When LiGaS2 (space group I-42d) is calculated with vdW-DF3-opt2, the unit cell volume (Z = 4) is 318.1 Å³ and the volume per atom is 19.88 Å³.